r2SCAN predicts that the Sr-Pt-Al compound Sr4Pt2Al3 (space group C2/m, monoclinic) has a unit cell volume (Z = 2) of 501.5 Å³. LDA predicts that Cs3TeH (space group Pm-3m, cubic) has a unit cell volume (5 atoms) of 182.3 Å³. SevenNet-l3i5 (machine-learned potential) predicts that Zn2WGeO6 (space group R3, rhombohedral) has a unit cell volume (hexagonal axes) of 375.1 Å³ and a number of atoms in the cell of 30. r2SCAN predicts that gallium vanadate (GaVO4) (space group C2/m, monoclinic) has a conventional cell volume (24 atoms) of 272.5 Å³. PET-MAD-S 1.6+D3(BJ) (machine-learned potential) gives Bi3SbSe3Te3 (space group R3m, rhombohedral) a unit cell volume (hexagonal axes, 30 atoms) of 934.0 Å³ and a volume per atom of 31.13 Å³. PET-MAD-S 1.6 (machine-learned potential) gives rocksalt indium arsenide a volume of the conventional unit cell (8 atoms) of 183.8 Å³ and a volume per atom of 22.98 Å³. PET-OMAD-S (machine-learned potential) gives Cu2TlS2 (space group I4/mmm) a unit-cell volume (10 atoms) of 182.9 Å³ and a volume per atom of 18.29 Å³. GFN1-xTB (tight binding) gives the niobium titanium selenide NbTiSe4 (space group Cmmm, orthorhombic) a volume of the unit cell (12 atoms) of 255.7 Å³.